First-principles data

Ta5HfN6 (P-62m); PBEsol; cell volume V (12 atoms) 136.2 Å³; volume per atom 11.35 Å³
hexagonal La<sub>12</sub>PdAuIn<sub>4</sub> (P-62m, #189); PET-OMat-S (machine-learned potential); cell volume V 580.7 Å³; number of atoms in the cell 18
Ca2Au2MgZn3Ga2 (C2); r2SCAN+SOC; cell volume V 393.7 Å³; number of formula units Z 2; volume per atom 19.69 Å³
tetragonal FeCoAg<sub>2</sub> (I4/mmm, #139); r2SCAN; cell volume V (Z = 2) 117.0 Å³